[r2SCAN+rVV10] In2TeSe4 (I4/m): cell volume (Z = 2) = 398.7 Å³, volume per atom = 28.48 Å³
[GAM] TaNb2W2V (#65): cell volume = 199.6 Å³, number of formula units Z = 2
[GAM] ZnCrF6 (#148): cell volume (hexagonal axes) = 311.7 Å³, number of formula units Z = 3
[optB86b-vdW] moncheite (platinum ditelluride): cell volume = 75.09 Å³, number of formula units Z = 1
[vdW-DF-cx] Nb3WO8 (#221): cell volume (Z = 1) = 123.0 Å³, volume per atom = 10.25 Å³
[DFT (r2SCAN)] LiCuS (#194): cell volume = 88.68 Å³, number of formula units Z = 2
[DFT (r2SCAN)] ordered Mg0.5Hg0.25Zn0.25S (#121): cell volume = 361.3 Å³, number of atoms in the cell = 16
[DFT (PBE)] MoAs (P63/mmc): cell volume (Z = 2) = 65.45 Å³
[DFT (r2SCAN)] ScTa24As16S16 (Pm): cell volume = 1051 Å³, number of atoms in the cell = 57
[DFT (PBEsol)] Mo5B2Si (I4/mcm): cell volume (Z = 4) = 396.4 Å³
[r2SCAN+rVV10] PbSnGeBr6 (#102): cell volume = 617.6 Å³, number of atoms in the cell = 18, volume per atom = 34.31 Å³
[rev-vdW-DF2] InSn3 (#139): cell volume = 218.2 Å³, number of formula units Z = 2, volume per atom = 27.28 Å³
[rev-vdW-DF2] Li2ClI (P4mm): cell volume = 96.34 Å³, number of formula units Z = 1
[DFT (r2SCAN)] Sc3Au2Al2Zn2 (#8): cell volume = 323.3 Å³, number of atoms in the cell = 18
[BEEF-vdW] Au2AgPd2Sn (#115): cell volume (Z = 1) = 129.0 Å³
[rVV10] C15 LaNi2 (Fd-3m): cell volume (Z = 8) = 413.0 Å³, volume per atom = 17.21 Å³
[DFT (r2SCAN)] Li6NI2Br (#87): cell volume = 395.6 Å³, number of atoms in the cell = 20, volume per atom = 19.78 Å³
[PET-MAD-S 1.6 (machine-learned potential)] CaPb2P2 (#164): cell volume = 139.2 Å³, number of atoms in the cell = 5
[DFT (r2SCAN)] WMoB (Fmmm): cell volume (Z = 8) = 293.0 Å³
[DFT (PBE)] TlAg2AsO4 (#121): cell volume (16 atoms) = 266.0 Å³
[rev-vdW-DF2] InB3N4 (#25): cell volume (8 atoms) = 91.23 Å³, volume per atom = 11.40 Å³
[PET-OMat-S (machine-learned potential)] TmFe2Si2 (I4/mmm): cell volume = 146.0 Å³, number of formula units Z = 2, volume per atom = 14.60 Å³
[r2SCAN+rVV10] Co2MnIn (Fm-3m): cell volume (16 atoms) = 213.1 Å³
[PET-OMat-S (machine-learned potential)] Cr3RuCN3 (#156): cell volume (Z = 1) = 69.47 Å³